Simulation summary

rhombohedral Ti2Hf5C7 in R3m, rhombohedral; r2SCAN meta-GGA; unit cell volume (hexagonal axes) 628.6 Å³; number of atoms in the cell 42
trigonal Mg2SiS4 in P-3m1, trigonal; DFT (PBEsol); unit cell volume 275.3 Å³; number of formula units Z 2
cubic CuZn4S4Cl in P213, cubic; r2SCAN meta-GGA; unit cell volume (Z = 4) 792.8 Å³; volume per atom 19.82 Å³
orthorhombic Y2PtSe4 in P212121, orthorhombic; r²SCAN+rVV10; unit cell volume (28 atoms) 675.1 Å³
hexagonal Ru7Ir in P-6m2, hexagonal; r²SCAN+SOC; unit cell volume (8 atoms) 108.7 Å³; volume per atom 13.59 Å³
NaLi2Ag3C6 in R32; DFT-LDA; unit cell volume (hexagonal axes, Z = 3) 590.5 Å³
monoclinic InTi2Cl6 in C2/m, monoclinic; r²SCAN+U+rVV10; unit cell volume 493.9 Å³; number of formula units Z 2
trigonal MgCdBe2Te4 in P3m1, trigonal; WC; unit cell volume 220.2 Å³; number of formula units Z 1
Co4Ag3In3Sn2 in R3m; PET-OMat-S (machine-learned potential) (remark: not the ground state); unit cell volume (hexagonal axes) 690.1 Å³; number of atoms in the cell 36
trigonal SnC in P3m1, trigonal; DFT-LDA; unit cell volume (6 atoms) 93.67 Å³
ZnIn2HfN4 in Pmn21; r²SCAN+rVV10; unit cell volume (16 atoms) 229.8 Å³
tetragonal Sr4AuGa in P4/mmm, tetragonal; WC; unit cell volume (6 atoms) 208.0 Å³